Computed values

crystal	case	functional	remark	-1 → 0 charge transition level above the valence band top, atoms fixed in the relaxed structure of charge state -1 [eV]	vertical (Franck–Condon) -1 → 0 transition level below the CBM [eV]
amorphous O60Ga40	nitrogen incorporated on the oxygen site, mean of the individual site values	HSE06	this method missed its lab check; a learned potential made the glass; only 3 of 6 sites gave a value	0.81	2.95